First-principles data

Task: estimate the r2SCAN result for LaGdCu2O2S2 [P4mm].
Answer: magnitude of the Gd quadrupole coupling constant 453 MHz, highest ν_NQR(Gd) 227 MHz, principal component of the electric field gradient at the copper site -0.93 ×10²¹ V/m², EFG asymmetry (Cu) 0.04, magnitude of the Cu quadrupole coupling constant 4.93 MHz and highest ν_NQR(Cu) 2.47 MHz

Q: What does r2SCAN+rVV10 give for C10H20N6NiO8S2 [P-1]?
A: The magnitude of the S quadrupole coupling constant is 32.5 MHz and the highest ν_NQR(S) is 16.6 MHz.

Task: estimate the r2SCAN+rVV10 result for SbAsTe3 [Pnma].
Answer: magnitude of the As quadrupole coupling constant 19.2 MHz and highest ν_NQR(As) 10.4 MHz

Q: What does r2SCAN give for LuIn(BO3)2 [R-3]?
A: The magnitude of the In quadrupole coupling constant is 47.3 MHz, the highest ν_NQR(In) is 7.89 MHz, the principal component of the electric field gradient at the boron site is 2.75 ×10²¹ V/m², the EFG asymmetry (B) is 0.00, the magnitude of the B quadrupole coupling constant is 2.70 MHz and the highest ν_NQR(B) is 1.35 MHz.

Q: What does r2SCAN give for ScTiGe4 [Amm2]?
A: The magnitude of the Ti quadrupole coupling constant is 5.45 MHz and the highest ν_NQR(Ti) is 1.10 MHz.

Task: estimate the r2SCAN result for Sc2MnAl3 [P63/mmc].
Answer: magnitude of the Mn quadrupole coupling constant 6.35 MHz, highest ν_NQR(Mn) 1.90 MHz, principal component of the electric field gradient at the aluminum site -1.58 ×10²¹ V/m², EFG asymmetry (Al) 0.30, magnitude of the Al quadrupole coupling constant 5.59 MHz and highest ν_NQR(Al) 1.65 MHz

Q: What does r2SCAN give for K6ZnF12 [R-3]?
A: The magnitude of the Zn quadrupole coupling constant is 1.92 MHz and the highest ν_NQR(Zn) is 0.576 MHz.

Q: What does r2SCAN give for NiBiSb [Pmn21]?
A: The magnitude of the Bi quadrupole coupling constant is 235 MHz, the highest ν_NQR(Bi) is 38.8 MHz, the principal component of the electric field gradient at the antimony site is 12.7 ×10²¹ V/m², the EFG asymmetry (Sb) is 0.32, the magnitude of the Sb quadrupole coupling constant is 167 MHz and the highest ν_NQR(Sb) is 49.1 MHz.

Q: What does r2SCAN give for BaGa2Sn2 [I4/mmm]?
A: The magnitude of the Ga quadrupole coupling constant is 15.7 MHz, the highest ν_NQR(Ga) is 7.87 MHz, the principal component of the electric field gradient at the tin site is 3.95 ×10²¹ V/m² and the EFG asymmetry (Sn) is 0.00.

Q: What does r2SCAN give for Sr2Pt4CuGe3 [P-4m2]?
A: The magnitude of the Cu quadrupole coupling constant is 5.18 MHz and the highest ν_NQR(Cu) is 2.59 MHz.

Task: estimate the r2SCAN+rVV10 result for AuIBr [P-1].
Answer: magnitude of the Br quadrupole coupling constant 252 MHz and highest ν_NQR(Br) 144 MHz

Task: estimate the r2SCAN result for SrNiSnAs [Cmcm].
Answer: magnitude of the As quadrupole coupling constant 170 MHz and highest ν_NQR(As) 89.7 MHz